Li$_{4}$CaP$_{2}$ [R-3m]
functional: self-consistent phonons (a learned potential corrected by r2SCAN, on DFT's structure as the potential relaxed it when warm)
temperature from which it is stable by SCPH in a potential corrected to r2SCAN: 0.0 K
anharmonicity σ, without zero-point motion, at 300 K by SCPH in a potential corrected to r2SCAN: 0.22
static frequency of the softest mode that doubles the cell at 300 K by SCPH in a potential corrected to r2SCAN: 75 cm⁻¹
static frequency of the lowest optical mode at Γ at 300 K by SCPH in a potential corrected to r2SCAN: 143 cm⁻¹
lowest static frequency in the superlattice at 300 K by SCPH in a potential corrected to r2SCAN: 75 cm⁻¹
vibrational entropy at 300 K by SCPH in a potential corrected to r2SCAN: 153.3 J/(mol K)